| crystal | symmetry | functional | cell volume (Z = 2) [Å³] |
|---|---|---|---|
| Au3Al2GaS6 | Cm | revPBE | 593.1 |